Computed values

DFT-r2SCAN run on Nb2MoSnH2 (P42/mmc) finished: total magnetic moment = 0.00 μB per formula unit
AM05 run on HfFe5S6 (P-31m) (remark: not the ground state) finished: total magnetic moment = 5.98 μB per formula unit
DFT-r2SCAN run on Ti2FeCoSi (R3m) finished: total magnetic moment = 0.00 μB per formula unit
DFT-HSE06 run on rhombohedral LuZn₃GaO₆ (R3m) finished: total magnetic moment = 0.00 μB per formula unit
DFT-r2SCAN run on trigonal Ni₅Al₄As₂ (P-3m1) finished: total magnetic moment = 0.00 μB per formula unit
r2SCAN+U run on cubic ZnMnFe₄O₈ (F-43m) finished: total magnetic moment = 15.00 μB per formula unit
DFT-PBEsol run on tetragonal MgFeAs (P4/nmm) finished: total magnetic moment = 0.00 μB per formula unit
r2SCAN+rVV10 run on triclinic PdPtCl₆ (P-1) finished: total magnetic moment = 0.00 μB per formula unit
DFT-r2SCAN run on Ca2AlSbO6 (P21/c) finished: total magnetic moment = 0.00 μB per formula unit
DFT-PBEsol run on VCr3Fe10 (Amm2) (remark: another spin order may be lower) finished: total magnetic moment = 19.27 μB per formula unit
DFT-r2SCAN run on monoclinic ScVO₄ (C2/m) finished: total magnetic moment = 0.00 μB per formula unit
DFT-r2SCAN run on tetragonal TiMoC₂ (I4₁/amd) finished: total magnetic moment = 0.00 μB per formula unit
DFT-HSE06 run on tetragonal Ce₂Pt₄ZnSn₃ (P-4m2) (remark: another spin order may be lower) finished: total magnetic moment = 2.19 μB per formula unit
DFT-r2SCAN run on tetragonal TiOF (P4/mmm) (remark: the magnetic order is undecided) finished: total magnetic moment = 0.00 μB per formula unit
DFT-r2SCAN run on tetragonal Na₂MnNiP₂ (P4/nmm) finished: total magnetic moment = 0.00 μB per formula unit
r2SCAN+U run on monoclinic Ba₂CeCo₂O₆ (C2/m) finished: total magnetic moment = 0.00 μB per formula unit
DFT-r2SCAN run on tetragonal Sr₇Al₂Cr₂Ti₄Si₂O₁₇ (I4/mmm) (remark: the magnetic order is undecided) finished: total magnetic moment = 6.00 μB per formula unit
DFT-r2SCAN run on orthorhombic Sn₂OIF (Ccc2) finished: total magnetic moment = 0.00 μB per formula unit
r2SCAN+rVV10 run on triclinic C₂₂H₁₉CuN₃O₅S (P1) finished: total magnetic moment = 1.00 μB per formula unit
DFT-PBE run on cubic CaSiO₃ perovskite finished: total magnetic moment = 0.00 μB per formula unit
DFT-PBEsol run on orthorhombic NbWCo₁₀Pt₂Al₂ (Imm2) (remark: another spin order may be lower) finished: total magnetic moment = 7.45 μB per formula unit
r2SCAN+D4 run on orthorhombic ScSeI (Pmmn) finished: total magnetic moment = 0.00 μB per formula unit
SCAN run on rhombohedral CrFeO₃ (R3c) finished: total magnetic moment = 0.00 μB per formula unit
vdW-DF2 run on Ba2SnPbOs2O12 (C2) (remark: another spin order may be lower) finished: total magnetic moment = 1.96 μB per formula unit